We ran HSE06 on TaMn4Au (space group F-43m) and found that its net magnetic moment μ is 2.31 μ_B/atom. When AcH3F6 (space group R3m) is calculated with r2SCAN, the electron DOS effective mass is 0.61 mₑ, the electron effective density of states (Nc) at 300 K is 1.2e+19 cm⁻³, the energy difference between the first and second conduction bands is 1.86 eV, the hole effective mass mh* is 5.9 mₑ, the valence-band density-of-states effective mass is 5.5 mₑ and the effective density of states for holes at T = 300 K is 3.2e+20 cm⁻³. When ScFeGe (space group P-62m) is calculated with r2SCAN, the average on-site IFC (Sc) is 117 N/m, the average on-site IFC (Fe) is 120 N/m and the average on-site IFC (Ge) is 154 N/m. When Rb2Mg2BiAs (space group P4mm) is calculated with r2SCAN shifted to the HSE06 gap + spin-orbit coupling, the static index of refraction (electronic only) is 2.78, the ε_inf is 7.74, the refractive index at a wavelength of 589 nm is 3.27, the optical birefringence (λ → ∞) is 0.102, the double refraction for 589 nm light is 0.108 and the lowest photon energy with direct absorption coefficient α_dir ≥ 1 μm⁻¹ is 1.14 eV. When ordered Hf0.5Zr1.5NiGeSi (space group Cm) is calculated with OFR2, the mean density of states in a window of roughly ±0.2 eV centred on EF is 0.573 states/eV per atom. When a (101) slab of orthorhombic SrH2 (outermost layer SrH, subsurface H) is calculated with r2SCAN, the vertical relaxation of surface hydrogen (negative towards the centre of the slab) is 0.18 angstrom and the vertical relaxation of surface strontium (negative towards the centre of the slab) is -0.25 angstrom. When Y3NiO6 (space group R-3) is calculated with r2SCAN+U, the volume is 13.4 Å^3/atom. When CaAg2In (space group Fm-3m) (at 1.5 GPa) is calculated with rSCAN, the mean density of states in a window of roughly ±0.2 eV centred on EF is 0.414 states/eV per atom and the mean Fermi velocity ⟨vF⟩ is 8.374 10⁵ m/s. We ran r2SCAN on Ca2IrSn2 (space group C2/m) and found that its average Ca Bader charge is 1.39 e, its average Ir Bader charge is -1.66 e and its average Sn Bader charge is -0.56 e. When BaAu2GeSe4 (space group I222) is calculated with r2SCAN+rVV10 shifted to the HSE06 gap, the computed onset–gap separation (E_onset − E_gap) is 1.12 eV, the lowest photon energy with direct absorption coefficient α_dir ≥ 10 μm⁻¹ is 2.68 eV, the α_direct at λ = 589 nm is 0.80 per μm and the ideal solar cell efficiency for a 0.5 μm thick absorber with direct absorption only is 12.1 %. We ran r2SCAN on Rb2MgSiTe4 (space group I-42m) and found that its min. optical phonon freq. at Γ (imag. as negative) is 48.50 cm-1. When Sc2ZnAs (space group Amm2) is calculated with r2SCAN (remark: metallic, and in good metals electrons carry most of the heat), the B/G ratio is 1.55, the longitudinal elastic wave velocity (vl) is 5.82 km/s, the shear-wave speed cs is 3.43 km/s, the average sound velocity is 3.80 km/s, the Debye temperature (ΘD) is 424 K and the κ_min is 0.99 W/mK. We ran optB88-vdW on GeBiSbTe4 (space group P2_1/m) (remark: doubtful: it includes the strain energy of another functional's geometry) and found that its E_form is -0.15 eV atom⁻¹. When ordered HfSe1.5S0.5 (space group P-3m1) is calculated with r2SCAN+rVV10, the B/G ratio is 1.42, the longitudinal elastic wave velocity (vl) is 3.13 km/s, the shear-wave speed cs is 1.88 km/s, the average sound velocity is 2.08 km/s, the Debye temperature (ΘD) is 213 K and the κ_min is 0.45 W/mK. When holes in SrCa6O(PO4)4 (space group R-3m) is calculated with r2SCAN + spin-orbit coupling (remark: The holes are so heavy that they may hop rather than move in bands, which the calculation assumes), the max. power factor/τ (T = 300 K) is 7.5 ×10¹⁰ W/(m K² s), the max. power factor/τ (T = 600 K) is 6.4 ×10¹⁰ W/(m K² s) and the max. power factor/τ (T = 900 K) is 5.1 ×10¹⁰ W/(m K² s). Experimentally, InAs (F-43m) has a surface ionisation energy of 5.31 eV (photothreshold). We ran r2SCAN+rVV10 on a (100) slab of InAs (outermost layer half a plane of In, subsurface As, from the bulk band edges) and found that its VBM depth below vacuum is 4.76 eV.